First-principles data

compound; space group; method; result
Ga2 Mg14 O17; Fmm2; r2SCAN+U; cell volume per atom 9.7 A^3/atom
Sr2La2MgTi3O12; P1; DFT (r2SCAN); "largest longitudinal piezoelectric stress constant 4.86 C/m2; highest longitudinal piezoelectric charge constant d 25.3 pC/N; largest shear piezoelectric modulus d 39.2 pC/N; absolute hydrostatic piezoelectric constant d_h 19.2 pC/N; largest longitudinal open-circuit electric field per unit uniaxial stress 27.0 mV m/N; max. thickness-mode k² 11.0 %"